Calculated properties

When YScCr<sub>2</sub>O<sub>6</sub> [R3] is calculated with r²SCAN+U and HSE06, the elastic constant C<sub>15</sub> is -4.4 GPa.
We ran r²SCAN on Y<sub>6</sub>Se<sub>3</sub>S<sub>2</sub> [C2/m] and found that its energy width ΔE of the hyperbolic window is 0.00 eV and its mean interband ε″ (800–2500 nm) is 32.
We ran AM05 on neutral antisite ruthenium on the iridium sublattice in Hf<sub>3</sub>Ru<sub>2</sub>Ir [P4/mmm] (24-atom cell) and found that its D(E) averaged from about 0.4 eV below to about 0.4 eV above E<sub>F</sub> is 0.531 states/eV per atom.
When aluminum on the cadmium site in Pt<sub>5</sub>CdP [P4/mmm] (1 in 4) is calculated with r²SCAN+D3(BJ)-ATM, the D(E) averaged from about 0.4 eV below to about 0.4 eV above E<sub>F</sub> is 0.350 states/eV per atom.